Calculated properties

When Ag2InGaTe2Se2 [Pc] is calculated with AMSET without the carriers' screening of phonons (r²SCAN's bands fitted to HSE06's, with spin-orbit coupling), the hole mobility at 900 K (AMSET) is 10 cm²/(V s), the p-type PF_max (AMSET, 900 K) is 9.4 μW/(cm K²), the AMSET-predicted Seebeck coefficient α at nh = 10¹⁹ cm⁻³ and T = 900 K is 444 μV K⁻¹, the p-type zT_max at 900 K for an assumed κ_lat is 0.65, the AMSET hole mobility along the second-best axis at 900 K is 9 cm²/(V s) and the Fröhlich scattering rate for holes in the pristine material at 900 K is 170.2 per ps.